First-principles data

1. PdGd₂RaO₅ (P4/mbm): DFT (r2SCAN) shortest Pd–O bond length 2.01 Å, shortest Gd–O bond length 2.27 Å, shortest Ra–O bond length 2.96 Å